[r2SCAN+rVV10 with HSE06 band edges] InSbSe [#6], Sb vacancy, Wyck. 1a, frac. coords. 0.2 0 0.39: zero phonon line (electron capture at charge 0) = 0.72 eV, relaxation energy (electron capture at charge 0) = 0.21 eV, emission peak if radiative (electron capture at charge 0) = 0.51 eV, emission width at 300 K (electron capture at charge 0) = 0.25 eV